Calculated properties

PET-MAD, quasi-harmonic to first order (on a structure that the potential relaxed and DFT didn't) gives LaOPRu [P4/nmm] a mean linear thermal expansion at 300 K by a learned potential of 7.8 10⁻⁶/K, a mean linear thermal expansion from 300 to 1000 K by a learned potential of 8.5 10⁻⁶/K, a mean Grüneisen parameter at 300 K by a learned potential of 1.08, a thermal expansion along a at 300 K by a learned potential of 9.6 10⁻⁶/K, a thermal expansion along b at 300 K by a learned potential of 9.6 10⁻⁶/K and a thermal expansion along c at 300 K by a learned potential of 4.1 10⁻⁶/K. r²SCAN, quasi-harmonic to first order gives fcc H2Nb a mean linear thermal expansion at 300 K by r2SCAN of 5.7 10⁻⁶/K, a mean linear thermal expansion from 300 to 1000 K by r2SCAN of 9.6 10⁻⁶/K and a mean Grüneisen parameter at 300 K by r2SCAN of 1.41. HSE03 gives pyrite-type RuS2 [Pa-3] a theoretical band gap of 1.32 eV. When RuS2 (Pa-3) is measured, the band gap is 1.3 eV. PBEsol, harmonic predicts that SrNb2O6 (strontium niobium oxide) [Pmm2] has a lowest optical phonon at Γ (negative if imaginary) by PBEsol of -54 cm⁻¹, a highest phonon at Γ without the LO shift by PBEsol of 854 cm⁻¹, a lowest phonon among the waves that double the cell (negative if imaginary) by PBEsol of -37 cm⁻¹, a most imaginary phonon (negative, or 0 if there is none) by PBEsol of -54 cm⁻¹ and a top of the phonon spectrum by PBEsol of 956 cm⁻¹. r²SCAN+rVV10 predicts that Tl2O (thallium oxide) [R-3m] has a magnetic moment of 0.00 μB per atom. r2SCAN gives Na2CaCuH5 (sodium calcium copper hydride) [I4/mcm] a density of 2.53 g/cm³ and a cohesive energy of 2.57 eV/atom. HSE06 gives Cu3PS4 [I-42m] a theoretical least direct gap of 2.29 eV. r2SCAN gives AsKMgO3 [P213] a volume of 15.0 Å³ per atom.